Computed values

With RPBE, we obtain for the (130) surface of Ti5O4 (I4/m) (remark: on (130), next to Ti) a RPBE energy barrier for N2 dissociation from the molecularly adsorbed state of 0.26 eV and a RPBE energy of N2 fragments coadsorbed on neighboring sites of -2.64 eV.